Calculated properties

CsNa₂CrO₄ (I4̄2m) | r²SCAN+U | distance to the convex hull: 27 meV/atom | calculated density: 3.70 g/cm³
Y₂CO (C2/c) | r2SCAN meta-GGA | fraction of incident sunlight absorbed by an opaque specimen: 70 % | T_vis of a 10 nm film: 55 % | width of the hyperbolic frequency range: 0.00 eV | average interband contribution to Im(ε) in the 800–2500 nm range: 9.3
Fe₇Pt (Im3̄m) | r2SCAN meta-GGA | interband ε2 at 3 eV: 14 | interband ε2 at 5 eV: 4.6
Ir₂Cu₂Ag (C2/m) | AM05 | mean density of states in a window of roughly ±0.2 eV centred on EF: 0.668 states/eV per atom
CaPt₂P₄ (I4/mmm) | DFT (PBEsol) | lowest optical-branch frequency at the BZ center (negative for an imaginary mode): 33.19 cm^-1
Ca3Ni8Zn (R3m) | r2SCAN meta-GGA | g(EF): 0.69 per eV per atom
cubic InTe(111) with a hexagonal Co(0001) overlayer | r²SCAN+rVV10 | work of interfacial separation: 1.85 J/m² | shortest nearest-neighbour distance across the interface: 2.67 Å | ΔΦ (film relative to the substrate): 0.85 eV
Cr₃FeNi₁₂ (P4/mmm) | r2SCAN meta-GGA | 3d-projected local density of states at the Fermi level per eV per chromium atom: 1.37 | 3d-projected local density of states at the Fermi level per eV per iron atom: 0.16 | 3d-projected local density of states at the Fermi level per eV per nickel atom: 0.98
Co3Ir2Si5 (P4/mmm) | PET-OMat-S (machine-learned potential) | cell volume per atom: 11.8 Å³ per atom
La₂Bi₄O₉ (C2), conduction-band electrons | r²SCAN + spin-orbit coupling | max. power factor/τ (T = 300 K): 11 ×10¹⁰ W/(m K² s) | max. power factor/τ (T = 600 K): 23 ×10¹⁰ W/(m K² s) | max. power factor/τ (T = 900 K): 32 ×10¹⁰ W/(m K² s)
CaCu₁₁Si (P1̄) | r²SCAN+D3(BJ) | mean density of states in a window of roughly ±0.4 eV centred on EF: 0.302 states/eV per atom
KAu₂SbSe₄ (I4̄2m), constrained to the KAg₂SbSe₄ lattice | PET-OMat-S (machine-learned potential) | lowest optical-branch frequency at the BZ center (negative for an imaginary mode): -40.62 cm^-1
hexagonal-diamond Ge (P6₃/mmc) | mBJ | median energy of optical transitions: 3.685 eV
V₂PTe₂ (R3̄m) | r²SCAN+rVV10 | electron occupation of the 5p subshell per tellurium atom: 4.2 | occupied Te 5p band center relative to the Fermi level: -2.64 eV
La₂MgRuC (P4/mmm), Ru-99 Moessbauer spectrometry | r2SCAN meta-GGA | chemical isomer shift of Ru relative to ruthenium metal: -0.04 mm/s | Ru quadrupole interaction eQV_zz: -1.92 mm/s | zz component of the Ru electric-field-gradient tensor in its principal axis system: -24.8 ×10²¹ V/m² | EFG asymmetry parameter η at the Ru site: 0.00
LaZrF₇ (P2₁) | r2SCAN meta-GGA | zz component of the La electric-field-gradient tensor in its principal axis system: -6.92 ×10²¹ V/m² | EFG asymmetry parameter η at the La site: 0.94 | magnitude of the La quadrupole coupling constant: 34.5 MHz | highest ν_NQR(La): 6.68 MHz | zz component of the Zr electric-field-gradient tensor in its principal axis system: 1.46 ×10²¹ V/m² | EFG asymmetry parameter η at the Zr site: 0.78
In₂Se (Fmm2), P = 4.5 GPa | HSE06 hybrid DFT | calculated bandgap: 0.00 eV
La₂O₂(O₂) (C2/m), conduction-band electrons | HSE06 + spin-orbit coupling | maximum PF/τ at room temperature with a Seebeck coefficient of at least 100 μV/K in magnitude: 8.7 ×10¹⁰ W/(m K² s)
KCl₃ (R3̄m) | DFT-LDA | formation enthalpy: -1.17 eV atom⁻¹
AgAuIn (I4mm) | r2SCAN meta-GGA | ε′(633 nm): -17 | imaginary relative permittivity (2nk) at 633 nm: 10
In3BO3 (P63/m) | r²SCAN+rVV10 | calculated density: 6.13 g/cm³ | signed distance to the hull of all other phases (positive above): 156 meV/atom | E_coh per atom: 4.77 eV atom⁻¹ | DOS at EF: 0.17 per eV per atom
vonsenite (Fe₃O₂(BO₃)) | r²SCAN+U | electron band mass: 49.00 m_e
Sc₃CoAl₃Sn₂ (P6̄2m) | r2SCAN meta-GGA | interband ε2 at 0.5 eV: 12 | interband ε2 at 0.75 eV: 11 | interband ε2 at 1 eV: 15 | interband ε2 at 1.25 eV: 20 | interband ε2 at 1.5 eV: 29 | interband ε2 at 2 eV: 20
a-Ta₀.₈Si₀.₂O₁.₄₆N₀.₆₃/Si | r²SCAN with hybrid band edges (remark: a learned potential made the glass; this method failed its lab check) | CBO (insulator relative to the semiconductor): 0.299 eV | VBO (semiconductor relative to the insulator): 2.713 eV